r²SCAN run on Ni2PdGe2 (Pm) finished: reflectance at 450 nm = 48 %, reflectance at 550 nm = 53 %, reflectance at 633 nm = 56 %, reflectance at 650 nm = 56 %
r²SCAN run on LaAg3Al (I4mm) finished: reflectance at 450 nm = 55 %, reflectance at 550 nm = 64 %, reflectance at 633 nm = 67 %, reflectance at 650 nm = 66 %